Simulation summary

Formula, Space group, Functional, Remark, Pugh's ratio B/G, Longitudinal wave velocity [km/s], Shear sound velocity [km/s], Debye-averaged speed of sound [km/s], ΘD [K], "κph,min [W/(m·K)]"
La2ZrS5, "Pnma, orthorhombic", r²SCAN, -, 2.00, 5.16, 2.83, 3.15, 334, 0.76
La2Cr2C3, "C2/m, monoclinic", r²SCAN, "metallic, and in good metals electrons carry most of the heat", 2.35, 5.44, 2.83, 3.17, 381, 1.0
Sc2TiGa9, "P4/mmm, tetragonal", r²SCAN, "metallic, and in good metals electrons carry most of the heat", 2.53, 4.58, 2.33, 2.61, 306, 0.80
Er4PdGa12, Im-3m, r²SCAN, "metallic, and in good metals electrons carry most of the heat", 1.49, 4.43, 2.63, 2.91, 330, 0.78
CaCu2AgAs2, "P-3m1, trigonal", r²SCAN, "metallic, and in good metals electrons carry most of the heat", 3.36, 4.02, 1.85, 2.09, 236, 0.62
ordered ZnSnSb0.5P1.5, "C2, monoclinic", r2SCAN+rVV10, -, 1.77, 4.89, 2.77, 3.08, 317, 0.69
WRh5, "Cmmm, orthorhombic", r²SCAN, "metallic, and in good metals electrons carry most of the heat", 1.80, 6.05, 3.41, 3.80, 469, 1.2
CuAgAuAl, F-43m, r²SCAN, "metallic, and in good metals electrons carry most of the heat", 4.59, 4.06, 1.67, 1.89, 228, 0.68
Ca2Zn7F18, "P-1, triclinic", r²SCAN, -, 2.55, 4.72, 2.39, 2.68, 349, 1.0
thorium dodecaboride (ThB12), "Fm-3m, cubic", r²SCAN, "metallic, and in good metals electrons carry most of the heat", 1.07, 9.82, 6.34, 6.95, 1017, 3.0
ordered MgIn0.5Al0.5F4, "C2/m, monoclinic", r²SCAN, -, 1.38, 4.59, 2.79, 3.08, 384, 0.99
Eu3NbO6, "P21/c, monoclinic", r²SCAN, -, 2.31, 5.41, 2.83, 3.17, 389, 1.0
Pd3Se8, "R-3, rhombohedral", r²SCAN, "metallic, and in good metals electrons carry most of the heat", 4.84, 3.44, 1.38, 1.57, 168, 0.45
Mn5ON4, Immm, r²SCAN, "metallic, and in good metals electrons carry most of the heat", 1.76, 7.20, 4.09, 4.55, 640, 1.9
ScCuSi3, "P2/m, monoclinic", r²SCAN, "metallic, and in good metals electrons carry most of the heat", 1.66, 7.06, 4.08, 4.53, 538, 1.3
TaSbO5, "C2/c, monoclinic", r²SCAN, -, 1.95, 7.09, 3.91, 4.36, 564, 1.6